Simulation summary

crystal  space group  functional  result
LiAg₂VO₄ (lithium silver vanadium oxide)  No. 15  r²SCAN+rVV10  conventional cell volume 425.9 Å³; number of formula units Z 4
Zn₃InGaO₆ (zinc indium gallium oxide)  No. 160  MACE-MPA-0 (machine-learned potential)  conventional cell volume (hexagonal axes, 33 atoms) 406.9 Å³; volume per atom 12.33 Å³
intermetallic FeCo₂  No. 12  PET-OMat-S (machine-learned potential)  conventional cell volume (Z = 4) 135.5 Å³
ordered Cd₀.₅Zn₀.₅O  No. 156  LDA  conventional cell volume 161.0 Å³; number of atoms in the cell 12